DFT results

1. C$_{22}$H$_{30}$CuN$_4$O$_{14}$S$_2$ in P$\bar{1}$, No. 2: r²SCAN + spin-orbit coupling orbital magnetic moment of copper with spins along [1 −0.16 0.28] 0.021 Bohr magnetons, orbital magnetic moment of copper with spins along [0.73 1 0.33] 0.022 Bohr magnetons
2. Co1 Cu1 Ga1 Hf1 in F$\bar{4}$3m, No. 216: r²SCAN + spin-orbit coupling Co orbital moment for magnetization along [1 $\bar{1}$ 1] 0.065 Bohr magnetons, Co orbital moment for magnetization along [110] 0.073 Bohr magnetons
3. C15 HfCo$_2$ in Fd$\bar{3}$m, No. 227: r²SCAN + spin-orbit coupling μ$_{orb}$ of Hf (spins ∥ a) -0.024 Bohr magnetons, μ$_{orb}$ of Co (spins ∥ a) 0.085 Bohr magnetons
4. Cu1 Mn1 Pd1 Pt1 in F$\bar{4}$3m, No. 216: r²SCAN + spin-orbit coupling Cu orbital moment for magnetization along [1 $\bar{1}$ 1] -0.001 Bohr magnetons, Pd orbital moment for magnetization along [110] 0.008 Bohr magnetons
5. Rh2CrGa in I4/mmm: r²SCAN + spin-orbit coupling orbital magnetic moment of rhodium with spins along [0 1 0.10] 0.011 Bohr magnetons, μ$_{orb}$ of Rh (spins ∥ a) 0.003 Bohr magnetons
6. Co1 Ga1 Rh2 in P4/mmm, No. 123: r²SCAN + spin-orbit coupling Co orbital magnetic moment (spin quantization axis along c) 0.061 Bohr magnetons, μ$_{orb}$ of Co (spins ∥ a) 0.072 Bohr magnetons
7. Cu4 Mn1 Sc1 Zn2 in P4/mmm, No. 123: r²SCAN + spin-orbit coupling Cu orbital magnetic moment (spin quantization axis along c) 0.002 Bohr magnetons, μ$_{orb}$ of Cu (spins ∥ a) 0.002 Bohr magnetons
8. CrGeON in P4/nmm: r²SCAN + spin-orbit coupling Cr orbital magnetic moment (spin quantization axis along c) 0.000 Bohr magnetons
9. Hf1 Mn1 Rh4 Zn2 in P4/mmm, No. 123: r²SCAN + spin-orbit coupling orbital moment μ$_L$ of Rh for b-axis magnetisation -0.012 Bohr magnetons, μ$_{orb}$ of Rh (spins ∥ a) 0.000 Bohr magnetons
10. In2AlCrO6 in R3: r²SCAN + spin-orbit coupling Cr orbital magnetic moment (spin quantization axis along c) -0.026 Bohr magnetons, μ$_{orb}$ of Cr (spins ∥ a) -0.025 Bohr magnetons
11. Co2 Ge2 Ni1 in Pmma, No. 51: r²SCAN + spin-orbit coupling orbital moment μ$_L$ of Ni for b-axis magnetisation 0.003 Bohr magnetons, μ$_{orb}$ of Ni (spins ∥ a) 0.000 Bohr magnetons
12. Ca2 Mn1 N2 in C2/m, No. 12: r²SCAN + spin-orbit coupling orbital moment μ$_L$ of Mn for b-axis magnetisation -0.015 Bohr magnetons
13. Co1 Pt2 in Cmcm, No. 63: r²SCAN + spin-orbit coupling μ$_{orb}$ of Co (spins ∥ a) 0.084 Bohr magnetons, Co orbital magnetic moment (spin quantization axis along c) 0.047 Bohr magnetons
14. LiVSi2O6 in P21/c: r²SCAN + spin-orbit coupling orbital moment μ$_L$ of V for b-axis magnetisation -0.039 Bohr magnetons
15. Al2 Co2 Ir1 Mn2 Rh1 in P$\bar{4}$m2, No. 115: r²SCAN + spin-orbit coupling Al orbital moment for magnetization along [110] 0.004 Bohr magnetons
16. B2 Fe1 Nb2 Ru5 in P4/mbm, No. 127: r²SCAN + spin-orbit coupling Fe orbital magnetic moment (spin quantization axis along c) 0.050 Bohr magnetons